formula & symmetry & case & method & remark & result \\
\hline
CLi3MgO7P & P21 & - & r2SCAN meta-GGA & - & theoretical band-gap energy 6.34 eV \\
Ge2MgTm2 & P4/mbm & - & r2SCAN meta-GGA & - & 5d-projected local density of states at the Fermi level per eV per thulium atom 0.41; 4s-projected local density of states at the Fermi level per eV per germanium atom 0.003; 4p-projected local density of states at the Fermi level per eV per germanium atom 0.13 \\
C3U2V2 & C2/m & - & r2SCAN meta-GGA & - & second-largest principal plasma energy ħω_p as a fraction of the largest 0.77; solar absorption efficiency of a flat surface 44 %; visible light transmission (VLT) at 10 nm film thickness 23 %; plasmonic FOM (−Re ε/Im ε) at 633 nm 0.00; power reflection coefficient at 633 nm 53 %; difference in reflectivity between polarization directions at a wavelength of 633 nm 4 points \\
CrW5 & Cmmm & - & r2SCAN meta-GGA & - & mean W Bader volume 16.1 Å^3; mean Cr Bader volume 11.1 Å^3 \\
BaSm2O4 & Pnma & - & r2SCAN meta-GGA & - & 44 component of the elastic stiffness tensor in Voigt notation 57.0 GPa; 55 component of the elastic stiffness tensor in Voigt notation 52.5 GPa; 66 component of the elastic stiffness tensor in Voigt notation 50.2 GPa \\
MgZnGe & P63/mmc & - & HSE06 hybrid DFT & - & mean atomic volume 19.0 A^3/atom \\
BaEu4La & P4/mmm & - & HSE06 hybrid DFT & - & lowest q = 0 optical phonon frequency ν_opt (minus sign if imaginary) 25.17 cm^-1 \\
CdC2O4·3H2O & P-1 & - & r2SCAN+rVV10 & - & 44 component of the elastic stiffness tensor in Voigt notation 13.0 GPa; 55 component of the elastic stiffness tensor in Voigt notation 16.9 GPa; 66 component of the elastic stiffness tensor in Voigt notation 10.7 GPa; 14 component of the elastic stiffness tensor in Voigt notation -5.4 GPa; 15 component of the elastic stiffness tensor in Voigt notation 1.9 GPa; 16 component of the elastic stiffness tensor in Voigt notation -2.3 GPa \\
W4Ni2C & Fd-3m & - & r2SCAN meta-GGA & - & modulus of rigidity (G) 154 GPa; elastic modulus 401 GPa; Poisson's ratio 0.30; density 16.2 g/cc; incompressibility K 329 GPa; AU 0.03 \\
N2WY & Pnma & - & r2SCAN meta-GGA & - & avg. Bader charge (Y) 1.96 e; avg. Bader charge (W) 1.42 e; avg. Bader charge (N) -1.69 e \\
Ca8P5 & Amm2 & - & r2SCAN+rVV10 & - & magnetization 0.035 T; DOS spin polarization at EF 100 % \\
Co3RhSb4 & P2/m & - & r2SCAN meta-GGA & - & EFG tensor eigenvalue Vzz for Rh -6.07 ×10²¹ V/m²; EFG asymmetry (Rh) 0.06 \\
Co3GaTi2 & P-3m1 & - & r2SCAN meta-GGA & - & 11 component of the elastic stiffness tensor in Voigt notation 326 GPa; 12 component of the elastic stiffness tensor in Voigt notation 110 GPa; 13 component of the elastic stiffness tensor in Voigt notation 101 GPa; 33 component of the elastic stiffness tensor in Voigt notation 331 GPa; 44 component of the elastic stiffness tensor in Voigt notation 91.9 GPa; 14 component of the elastic stiffness tensor in Voigt notation 16.4 GPa \\
MnO6P2 & C2/c & T = 600 K & r2SCAN+U & - & force from third-order IFCs as % of that from second-order IFCs at classical thermal displacements 18; percentage contribution of four-phonon processes to the scattering of heat-carrying phonons 28; coherence contribution to lattice thermal conductivity in percent 24 \\
MnMoN2 & P63/mmc & - & r2SCAN meta-GGA & not the ground state & lowest q = 0 optical phonon frequency ν_opt (minus sign if imaginary) 90.31 cm^-1 \\
Rb2SnTe4Zn & I-42m & - & r2SCAN+rVV10 & - & hole effective mass in the ab plane 0.75 m0; hole effective mass along the c axis 0.96 m0 \\